Simulation summary

PdSeO$_{4}$ (palladium selenate) in C2/c, no. 15 was studied in GGA-PBEsol, where its mean bond length between the Se site and its 4 nearest neighbours equals 1.682 Å.